Simulation summary

Task: estimate the DFT (r2SCAN) result for CrMgAs (#38).
Answer: magnetic moment 0.00 μB per formula unit

Q: What does r2SCAN+rVV10 give for BiPdLa (#194)?
A: The magnetic moment is 0.00 μB per formula unit.

Task: estimate the DFT (r2SCAN) result for Ir3RuO8 (#71).
Answer: magnetic moment 0.52 μB per formula unit

Task: estimate the r2SCAN+rVV10 result for aluminum tribromide (#12).
Answer: magnetic moment 0.00 μB per formula unit

Task: estimate the r2SCANh result for PbMg15C8 (#216).
Answer: magnetic moment 0.00 μB per formula unit

Task: estimate the DFT (r2SCAN) result for NiRhMo (#194) (remark: another spin order may be lower).
Answer: magnetic moment 1.09 μB per formula unit

Q: What does DFT (r2SCAN) give for Fe5CoNi2 (I4/mmm) (remark: another spin order may be lower)?
A: The magnetic moment is 16.76 μB per formula unit.

Task: estimate the vdW-DF-cx result for B2 FeV.
Answer: magnetic moment 0.72 μB per formula unit

Task: estimate the r2SCAN+rVV10 result for Sn3TiSb5 (#83) (remark: the magnetic order is undecided).
Answer: magnetic moment 0.21 μB per formula unit

Task: estimate the DFT (r2SCAN) result for RhNi3Sr2Ge4 (#115).
Answer: magnetic moment 0.42 μB per formula unit

Q: What does vdW-DF-cx give for PtCrS4 (#10) (remark: another spin order may be lower)?
A: The magnetic moment is 2.41 μB per formula unit.

Task: estimate the DFT (r2SCAN) result for ZnPtMg2 (#225).
Answer: magnetic moment 0.00 μB per formula unit

Q: What does DFT (r2SCAN) give for Zr5Ge3B (#193)?
A: The magnetic moment is 0.00 μB per formula unit.

Task: estimate the r2SCAN+rVV10 result for K3Au4Zn5 (P-3m1).
Answer: magnetic moment 0.00 μB per formula unit

Task: estimate the rMS-RPBEl result for GaFeMn2 (#123) (remark: other calculations of this phase find no net moment).
Answer: magnetic moment 7.11 μB per formula unit

Task: estimate the DFT (r2SCAN) result for Ni2AuAg3 (P4/mmm) (remark: another spin order may be lower).
Answer: magnetic moment 0.69 μB per formula unit

Task: estimate the DFT (r2SCAN) result for strontium tellurate (#60).
Answer: magnetic moment 0.00 μB per formula unit

Task: estimate the r2SCAN+rVV10 result for Bi2Mg (#166).
Answer: magnetic moment 0.00 μB per formula unit

Q: What does rev-vdW-DF2 give for YBa2Li2N3 (#156)?
A: The magnetic moment is 0.00 μB per formula unit.

Task: estimate the hybrid DFT (HSE06) result for SbTiO3 (R3m) (remark: another spin order may be lower).
Answer: magnetic moment 1.0 μB per formula unit

Task: estimate the DFT (r2SCAN) result for Be2IrV (#216).
Answer: magnetic moment 0.00 μB per formula unit

Task: estimate the PBE+U result for MnCo3SiO7 (#173).
Answer: magnetic moment 0.00 μB per formula unit

Q: What does DFT (PBE) give for PtPdMg4 (#140)?
A: The magnetic moment is 0.00 μB per formula unit.

Task: estimate the DFT (r2SCAN) result for FeMnBaAs2 (#119).
Answer: magnetic moment 0.00 μB per formula unit